Crystal	Theory	Result
H|Si2Ge1|H at +0.5% strain with 4×10¹² electrons per cm²	Quantum ESPRESSO (PBE, charged gate)	Stark shift of the gap -95 meV; gate voltage 1.16 V; capacitance-equivalent thickness 1.84 nm
H/Si2Ge1/CN slab with +1% strain and hole doping of 24.5×10¹² cm⁻²	Quantum ESPRESSO (PBE, charged gate)	Stark shift of the gap -105 meV